Y6CuSe3S2 [C2/m] was studied in r²SCAN, where its unit cell volume (24 atoms) equals 553.0 Å³.

Within r²SCAN, LaPtSi [P213] is found to have a volume of the conventional unit cell of 269.0 Å³ and a number of atoms in the cell of 12.